DFT results

When CaCu2Sn2 (space group I4/mmm) is calculated with DFT (PBEsol), the volume of the unit cell (Z = 2) is 208.5 Å³.
When C2 Si1 Ta1 (space group P63mc) is calculated with DFT (PBEsol), the cell volume V is 97.20 Å³, the number of formula units Z is 2 and the volume per atom is 12.15 Å³.
When Cs1 F6 Sn1 Tl1 (space group P312) is calculated with DFT (PBEsol), the volume of the unit cell is 211.0 Å³ and the number of atoms in the cell is 9.
When As1 K1 La1 (space group Imm2) is calculated with DFT (PBEsol), the unit cell volume (12 atoms) is 363.8 Å³ and the volume per atom is 30.31 Å³.